Calculated properties

Within DD-RSH-CAM, the point defect Vac_Te in monoclinic Cu2HgSiTe2S2 (#5) (remark: further charges may be stable) is found to have a transition level above valence band (+2/0) of 0.11 eV, a transition level below conduction band (+2/0) of 1.18 eV, a transition level above valence band (0/-1) of 0.99 eV and a transition level below conduction band (0/-1) of 0.30 eV.
The point defect I_Se in monoclinic InSbSe (#8) (Wyck. 2a, frac. coords. 0.89 0 0.22) was studied in r2SCAN+rVV10 with HSE06 band edges (remark: further charges may be stable), where its transition level above valence band (+1/-1) equals 1.27 eV and its transition level below conduction band (+1/-1) equals 0.24 eV.
The Ga_Al–Si_Al complex in alpha-aluminum(III) oxide was studied in PBE0 (remark: some electrons of Ga_Al–Si_Al(-3) may be the host's own), where its transition level above valence band (-1/-3) equals 7.74 eV.
The point defect Vac_Ge in double perovskite La2MgGeO6 was studied in r2SCAN with HSE06 band edges (remark: further charges may be stable), where its transition level above valence band (+4/+3) equals 0.66 eV, its transition level below conduction band (+4/+3) equals 5.34 eV, its transition level above valence band (+3/+2) equals 1.10 eV, its transition level below conduction band (+3/+2) equals 4.90 eV, its transition level above valence band (+2/0) equals 1.37 eV and its transition level below conduction band (+2/0) equals 4.63 eV.
Within DD-RSH-CAM, S vacancy in CaY2S4 (Pnma) (site 4c at 0.03 0.25 0.88) (remark: further charges may be stable) is found to have a transition level above valence band (+2/+1) of 2.22 eV and a transition level below conduction band (+2/+1) of 0.76 eV.
The point defect Li_Zn in wurtzite zinc monoselenide (#186) was studied in DD-RSH-CAM (remark: further charges may be stable), where its transition level above valence band (+1/-1) equals 0.21 eV and its transition level below conduction band (+1/-1) equals 2.90 eV.
The point defect Vac_O in tetragonal HfO2 (hafnium(IV) oxide) (#137) was studied in HSE06 hybrid DFT (remark: further charges may be stable), where its transition level above valence band (+2/0) equals 4.71 eV and its transition level below conduction band (+2/0) equals 1.66 eV.
Within r2SCAN meta-GGA, the point defect Vac_O in tetragonal HfSiO4 (hafnium(IV) silicate) (#141) is found to have a transition level above valence band (+2/0) of 2.45 eV and a transition level above valence band (0/-2) of 5.48 eV.
The Ta_Hf–Vac_Hf complex in HfZrO4 (hafnium zirconate) (#7) (compositionally ordered alloy) was studied in r2SCAN meta-GGA (remark: Ta_Hf–v_Hf(-4) may not be converged), where its transition level above valence band (-3/-4) equals 4.55 eV.
The point defect Vac_Ti in monoclinic Bi2Ti2O7 (bismuth pyrotitanate) (#12) was studied in HSE06 hybrid DFT (remark: further charges may be stable), where its transition level above valence band (+3/+2) equals 0.57 eV, its transition level below conduction band (+3/+2) equals 3.28 eV, its transition level above valence band (+2/0) equals 0.82 eV, its transition level below conduction band (+2/0) equals 3.03 eV, its transition level above valence band (0/-1) equals 1.46 eV and its transition level below conduction band (0/-1) equals 2.39 eV.
N on O's site in LiNb3O8 (Cmcm) (site 4c at 0 0.79 0.25) was studied in HSE06 hybrid DFT, where its transition level above valence band (+1/0) equals 1.00 eV, its transition level below conduction band (+1/0) equals 3.15 eV, its transition level above valence band (0/-1) equals 1.46 eV and its transition level below conduction band (0/-1) equals 2.69 eV.
Within r2SCAN+rVV10 with HSE06 band edges, the point defect Li_Zn in monoclinic ZnInGeAs3 (#8) is found to have a transition level above valence band (0/-1) of 0.05 eV and a transition level below conduction band (0/-1) of 0.26 eV.
Interstitial H in Mg3TeSe2 (Cc) was studied in HSE06 hybrid DFT, where its transition level above valence band (+1/-1) equals 1.55 eV and its transition level below conduction band (+1/-1) equals 1.70 eV.
The point defect Sn_In in tetragonal CdIn2GeAs4 (#121) was studied in HSE06 hybrid DFT, where its transition level above valence band (+1/0) equals 0.47 eV and its transition level below conduction band (+1/0) equals 0.00 eV.
Within r2SCAN+rVV10 with HSE06 band edges, the point defect Sb_Ge in stannite-type Cu2CdGeTe4 is found to have a transition level above valence band (+1/0) of 0.48 eV and a transition level below conduction band (+1/0) of 0.20 eV.
Within r2SCAN+rVV10 with HSE06 band edges, the point defect Si_Ge in monoclinic GeSiS3 (#14) (remark: further charges may be stable) is found to have a transition level above valence band (+1/0) of 0.85 eV, a transition level below conduction band (+1/0) of 2.04 eV, a transition level above valence band (0/-2) of 2.54 eV and a transition level below conduction band (0/-2) of 0.35 eV.
The point defect F_Se in monoclinic CsGaSe3 (#14) (4e site (0.5, 0.67, 0.69)) was studied in HSE06 hybrid DFT, where its transition level above valence band (+1/-1) equals 1.31 eV and its transition level below conduction band (+1/-1) equals 1.42 eV.
Within r2SCAN+rVV10 with HSE06 band edges, the point defect Vac_F in triclinic C32H22F10N2O6 (#2) (2i Wyckoff site with reduced coordinates (0.4, 0.01, 0.69)) is found to have a transition level above valence band (+1/0) of 0.85 eV, a transition level below conduction band (+1/0) of 2.68 eV, a transition level above valence band (0/-1) of 2.01 eV and a transition level below conduction band (0/-1) of 1.53 eV.
F on O's site in Ba4Zr3O10 (I4/mmm) (site 4e at 0 0 0.21) was studied in HSE06 hybrid DFT (remark: further charges may be stable), where its transition level above valence band (+1/0) equals 4.69 eV and its transition level below conduction band (+1/0) equals 0.00 eV.
F vacancy in rhombohedral YOF (R-3m) was studied in r2SCAN with HSE06 band edges (remark: further charges may be stable), where its transition level above valence band (+1/0) equals 5.16 eV, its transition level below conduction band (+1/0) equals 1.49 eV, its transition level above valence band (0/-1) equals 5.67 eV and its transition level below conduction band (0/-1) equals 0.98 eV.
Within HSE06 hybrid DFT, the point defect P_Si in tetragonal SrMg3SiN4 (#88) is found to have a transition level above valence band (+1/0) of 3.41 eV, a transition level below conduction band (+1/0) of 0.36 eV, a transition level above valence band (0/-1) of 3.61 eV and a transition level below conduction band (0/-1) of 0.15 eV.
Within HSE06 hybrid DFT, the point defect H_i in columbite-type magnesium metavanadate (#60) is found to have a transition level above valence band (+1/0) of 2.31 eV and a transition level below conduction band (+1/0) of 1.26 eV.
Li on Mg's site in RbMgAsI6 (P312) was studied in HSE06 hybrid DFT (remark: further charges may be stable), where its transition level above valence band (0/-1) equals 0.66 eV and its transition level below conduction band (0/-1) equals 2.56 eV.
Si vacancy in Sr2SiS4 (P21/m) was studied in r2SCAN with HSE06 band edges (remark: further charges may be stable; By its imaginary polar vibration the perfect crystal would distort at 0 K, and these numbers are for the undistorted form), where its transition level above valence band (+2/0) equals 1.39 eV, its transition level below conduction band (+2/0) equals 2.58 eV, its transition level above valence band (0/-2) equals 1.51 eV, its transition level below conduction band (0/-2) equals 2.46 eV, its transition level above valence band (-2/-4) equals 2.44 eV and its transition level below conduction band (-2/-4) equals 1.54 eV.